First-principles data

1. ordered W0.875Mo0.125 (space group Im-3m), single silicon impurity atom: r2SCAN (remark: it replaces W) solution energy referenced to the solute chemical potential at saturation 1.51 eV, volume change ΔV -3.4 Å³ per solute atom
2. cesium yttrium indium chloride (CsYIn2Cl6) (space group R3), neutral Y antisite on the In site (YIn) (site 2 of 2), 30-atom supercell, elemental reference states: MS0 (remark: doubtful: it includes the strain energy of another functional's geometry) E_f -0.41 eV